Simulation summary

ZnSnTeO₆ (P321, trigonal)
functional: DFT-HSE06
calculated band gap: 3.4 eV